DFT results

When dysprosium substituting for cadmium (DyCd) in CdInPSe (space group R3m, no. 160) (optimal growth conditions for forming the defect) is calculated with r2SCAN+rVV10 with HSE06 band edges, the energy of defect formation with the Fermi level at the gap centre is 0.89 eV. When an aluminum–vacancy defect pair (AlGa–VGa) in β-Ga2O3 is calculated with DFT-r2SCAN (remark: Al_Ga–v_Ga can rearrange into a lower defect; v_Ga can rearrange into a lower defect), the pairing energy (positive = bound) for Al_Ga⁰ + V_Ga⁰ ⇌ (Al_Ga–V_Ga)⁰ is 0.12 eV, the pairing energy (positive = bound) for Al_Ga⁰ + V_Ga⁻ ⇌ (Al_Ga–V_Ga)⁻ is 0.03 eV and the pairing energy (positive = bound) for Al_Ga⁰ + V_Ga³⁻ ⇌ (Al_Ga–V_Ga)³⁻ is 0.05 eV. When the CaBi2O5 (023) surface (space group Cmcm, no. 63) (terminated by O over O and O) is calculated with DFT-r2SCAN, the electron work function is 4.81 eV. We ran r2SCAN with HSE06 band edges on lanthanum substituting for barium (LaBa) in Ba3SrZn2W2O12 (space group R3m, no. 160) (Wyck. 3a, frac. coords. 0 0 0.5) (remark: further charges may be stable) and found that its no. of unpaired e⁻ (charge +1) is 0.00 and its no. of unpaired e⁻ (charge 0) is 1. We ran DFT-r2SCAN on CaLaMgAg (space group P4mm, no. 99) and found that its E_form is -0.18 eV atom⁻¹. We ran r2SCAN+rVV10 on Fm-3m Ag(100) on Fm-3m HfC(100) and found that its work of separation W_sep is 1.72 J/m^2, its shortest film–substrate distance is 2.31 angstrom and its Φ(Ag) − Φ(HfC) is 0.0800 eV. We ran r2SCAN with HSE06 band edges on aluminum substituting for silicon (AlSi) in Li5La5Si4N12 (space group P-4b2, no. 117) (remark: further charges may be stable) and found that its (0/−) CTL above the VBM is 0.74 eV and its (0/−) CTL below the CBM is 2.80 eV. When Cd4Ta2O9 (space group P-3c1, no. 165) is calculated with DFT-r2SCAN, the E_form is -2.16 eV atom⁻¹. We ran DFT-r2SCAN on Y2Ni2Si (space group C2/c, no. 15) and found that its Y 4d PDOS at E_F (states/eV/Y atom) is 0.70, its Ni 3d PDOS at E_F (states/eV/Ni atom) is 0.40 and its Si 3p PDOS at E_F (states/eV/Si atom) is 0.35. When La2FeCrO6 (space group P21/c) is calculated with r2SCAN+U, the mean vibrational wavenumber of the La sublattice is 129 cm^-1, the mean vibrational wavenumber of the Fe sublattice is 255 cm^-1, the mean vibrational wavenumber of the Cr sublattice is 319 cm^-1 and the mean vibrational wavenumber of the O sublattice is 396 cm^-1. We ran r2SCAN with HSE06 band edges on Sm vacancy in SmOF (space group R-3m) (in the growth that favours it most) and found that its defect formation energy at the valence band maximum (q = +2) is 3.21 eV, its defect formation energy at the valence band maximum (q = +1) is 4.23 eV, its defect formation energy at the valence band maximum (q = 0) is 5.88 eV, its defect formation energy at the valence band maximum (q = -2) is 9.39 eV and its defect formation energy at the valence band maximum (q = -3) is 11.34 eV. We ran r2SCAN+rVV10 on GaAlS3 (space group Cm, no. 8) and found that its E_form is -1.02 eV atom⁻¹.